Calculated properties

crystal & method & remark & result \\
\hline
InGaSb2 (100) [zincblende (110)] on a ScAlN2 (100) [wurtzite (11-20)] substrate & r2SCAN+rVV10 & - & W_sep 0.89 J/m^2; shortest nearest-neighbor distance across the interface 1.96 Å; interface dipole potential step ΔV 2.56 eV \\
protactinium (110) on a copper (111) substrate, fit 2 & r2SCAN+rVV10 & - & W_sep 3.22 J/m^2; shortest nearest-neighbor distance across the interface 2.72 Å; work function difference (Pa minus Cu) -1.45 eV \\
HfSiS (001) on a barium sulfide (100) substrate & r2SCAN+rVV10 & this method failed a lab check: work of separation & W_sep 0.358 J/m^2 \\
P6/mmm BaAg5(0001) on P-4m2 Ga2AsP(100) [zincblende (110)] & r2SCAN+rVV10 & this method failed a lab check: work of separation & W_sep 1.25 J/m^2 \\
R-3m Sb2Te2Se(0001) on Pbcn BiVO4(010) & r2SCAN+rVV10 & - & W_sep 0.310 J/m^2; shortest nearest-neighbor distance across the interface 3.11 Å; interface dipole potential step ΔV -0.354 eV \\
Im-3m Cr(110) on Cmc21 Si2N2O(110) & r2SCAN+rVV10 & this method failed a lab check: work of separation & W_sep 2.49 J/m^2 \\
P6422 TaSi2(10-10) on P-3m1 ZrSe2(0001) & r2SCAN+rVV10 & this method failed a lab check: work of separation & W_sep 1.20 J/m^2 \\
titanium monosilicide (001) on a zinc selenide (110) substrate & r2SCAN+rVV10 & this method failed a lab check: work of separation & W_sep 0.91 J/m^2 \\
BaPdS2 (110) on an AgCd2GaS4 (110) substrate & r2SCAN+rVV10 & - & W_sep 0.47 J/m^2; shortest nearest-neighbor distance across the interface 2.55 Å; interface dipole potential step ΔV -1.35 eV \\
I41/a SrMoO4(112) on C2/c YNbO4(010) & r2SCAN+rVV10 & - & W_sep 0.908 J/m^2; shortest nearest-neighbor distance across the interface 2.28 Å; interface dipole potential step ΔV -0.453 eV \\
Mg3NF3 (100) on a Ca4Bi2O (001) substrate & r2SCAN+rVV10 & - & W_sep 0.612 J/m^2; shortest nearest-neighbor distance across the interface 2.40 Å; interface dipole potential step ΔV -1.48 eV \\
Pnnm Bi2O2S(110) on P-3m1 Ge2Sb2Te5(0001) & r2SCAN+rVV10 & - & W_sep 0.29 J/m^2; shortest nearest-neighbor distance across the interface 3.30 Å; interface dipole potential step ΔV -0.02 eV \\